DFT results

CuZn2P2O8 (P-1) was studied in hybrid DFT (HSE06) (remark: other calculations of this phase find no net moment), where its net magnetic moment per formula unit equals 1.00 μB.